Calculated properties

## Sc2MgGa9 (P4/mmm, No. 123)
DFT-r2SCAN results
bulk modulus B0: 74 GPa

## K2Ti(OH)6 (R-3)
r2SCAN+rVV10 results
bulk modulus B0: 28 GPa

## Mg3CdZn2Te6 (Cm, No. 8)
PET-MAD-S 1.6 (machine-learned potential) results
bulk modulus B0: 39 GPa

## Zn2AsI (I-42d, No. 122)
DFT-r2SCAN results
bulk modulus B0: 40 GPa

## Fr2ZnO2 (I4/mmm, No. 139)
r2SCAN+rVV10 results
bulk modulus B0: 28 GPa

## La3ScS6 (P3m1)
PET-OMAD-S+D3(BJ) (machine-learned potential) results
bulk modulus B0: 65 GPa

## CaMg2Ag2 (I4/mmm, No. 139)
DFT-r2SCAN results
bulk modulus B0: 48 GPa

## YPt3Al2 (P6_3/mmc, No. 194)
DFT-r2SCAN results
bulk modulus B0: 153 GPa

## Mn3RhSe6 (R3, No. 146)
DFT-r2SCAN results
bulk modulus B0: 76 GPa

## Au3Cd5 (I4/mcm, No. 140)
DFT-r2SCAN results
bulk modulus B0: 88 GPa

## CuC10N2H6I4Cl2 (P-1, No. 2)
r2SCAN+rVV10 results
bulk modulus B0: 12 GPa

## YTe3 (Cmcm, No. 63)
r2SCAN+D4 results
bulk modulus B0: 43 GPa

## Nb2WMo2 (I4/mmm)
PET-OMat-S (machine-learned potential) results
bulk modulus B0: 226 GPa

## Sc3GaAl2N6 (P-3m1, No. 164)
DFT-PBEsol results
bulk modulus B0: 229 GPa

## GeTe3 (P4/mmm, No. 123)
DFT-r2SCAN results
bulk modulus B0: 53 GPa

## MoW2C (Cmcm)
PET-OMat-S (machine-learned potential) results
bulk modulus B0: 298 GPa

## AlMo4S8 (F-43m, No. 216)
DFT-r2SCAN results
bulk modulus B0: 98 GPa

## TaNi4Al5 (P4/mmm)
DFT-PBEsol results
bulk modulus B0: 172 GPa

## PtSnTe (Pca2_1, No. 29)
r2SCAN+rVV10 results
bulk modulus B0: 112 GPa

## TaVW2C3 (R3m, No. 160)
PET-OMat-S (machine-learned potential) results
bulk modulus B0: 286 GPa

## RbK4CuSb2 (R-3m, No. 166)
DFT-r2SCAN results
bulk modulus B0: 17 GPa

## ZrZn3 (P63/mmc)
DFT-r2SCAN results
bulk modulus B0: 112 GPa

## Pr(SO4)(OH) (P2_1/c, No. 14)
DFT-r2SCAN results
bulk modulus B0: 86 GPa

## Ta2BC (Pmmn, No. 59)
DFT-r2SCAN results
bulk modulus B0: 314 GPa